Simulation summary

crystal  space group  functional  remark  p type limit above valence band [eV]  n type limit below conduction band [eV]
BaTe₂  I4/mcm  r2SCAN+rVV10 with HSE06 band edges  -  -1.15  0.28
CdZn₃S₄  P4̄3m  r2SCAN with HSE06 band edges  -  -0.16  -0.09
Cu₂InAlSe₄  I4̄2m  r2SCAN with HSE06 band edges  -  -0.22  0.15
Ac₃Si₂S₈I  C2/c  r2SCAN+rVV10 with HSE06 band edges  only lower bounds  0.33  0.75
CaIn₂S₄  Cccm  r2SCAN with HSE06 band edges  -  0.70  0.52
Al₁₇O₂₁N₃  P1  r2SCAN with HSE06 band edges  -  3.18  1.50
TiGeTe₆  C2/m  r2SCAN+rVV10 with HSE06 band edges  -  -0.23  -0.06
Cs2HfF6  P-3m1  r2SCAN with HSE06 band edges  only lower bounds  0.98  0.60